Simulation summary

[r²SCAN] monoclinic HfO2 (P21/c, monoclinic), Ba_Hf-Ta_Hf pair: E(d = 4.54 Å) − E(nearest pair) for q = -1 (lowest found) = 0.40 eV
[r²SCAN] monoclinic Ga2O3, Ge_Ga-S_O pair: E(d = 3.3 Å) − E(nearest pair) for q = +1 (lowest found) = -0.12 eV, E(d = 3.55 Å) − E(nearest pair) for q = +1 (lowest found) = -0.08 eV, E(d = 4.29 Å) − E(nearest pair) for q = +1 (lowest found) = -0.18 eV, E(d = 4.49 Å) − E(nearest pair) for q = +1 (lowest found) = -0.11 eV
[r²SCAN] wurtzite ZnO, Cl_O-S_O pair: E(d = 4.56 Å) − E(nearest pair) for q = +1 (lowest found) = -0.07 eV
[r²SCAN] C-type Y2O3, N_O-N_O pair: E(d = 3.93 Å) − E(nearest pair) for q = -2 (lowest found) = -0.02 eV, E(d = 4.24 Å) − E(nearest pair) for q = -2 (lowest found) = 0.01 eV, E(d = 4.55 Å) − E(nearest pair) for q = -2 (lowest found) = 0.00 eV, E(d = 4.57 Å) − E(nearest pair) for q = -2 (lowest found) = 0.03 eV, E(d = 4.67 Å) − E(nearest pair) for q = -2 (lowest found) = -0.09 eV, E(d = 4.87 Å) − E(nearest pair) for q = -2 (lowest found) = -0.11 eV
[r²SCAN] zinc-blende InP, Si_In-Zn_In pair: E(d = 5.91 Å) − E(nearest pair) for q = 0 (lowest found) = 0.05 eV